DFT results

[MS2] CaGeSn2O6 (P4/mmm): volume of the conventional unit cell (Z = 1) = 129.4 Å³
[r²SCAN+rVV10] Cu₂Mo₂Te₅ (No. 1): volume of the conventional unit cell = 1290 Å³, number of formula units Z = 6
[MACE-MPA-0 (machine-learned potential)] SrPt₂GaAl (No. 119): volume of the conventional unit cell = 203.7 Å³, number of formula units Z = 2
[r²SCAN] Co₆Sn₂B (No. 225): volume of the conventional unit cell = 425.9 Å³, number of formula units Z = 4
[r²SCAN] KAg₉Zn₂ (No. 141): volume of the conventional unit cell (Z = 4) = 916.8 Å³, volume per atom = 19.10 Å³
[r²SCAN+rVV10] Be₇P₃ON₉ (No. 25): volume of the conventional unit cell = 153.0 Å³, number of formula units Z = 1
[BEEF-vdW] pyrope (Mg₃Al₂Si₃O₁₂): volume of the conventional unit cell = 1552 Å³, number of atoms in the cell = 160, volume per atom = 9.700 Å³
[r²SCAN] SrCaC4N4S4 (C2): volume of the conventional unit cell = 512.1 Å³, number of atoms in the cell = 28